DFT results

According to PBE0, elpasolite cesium sodium yttrium fluoride (space group Fm-3m, cubic) has a total magnetic moment of 0.00 μB per formula unit. According to r2SCAN meta-GGA, BaCu6P2 (space group P4/mmm) has a magnetic moment of 0.00 μB per formula unit.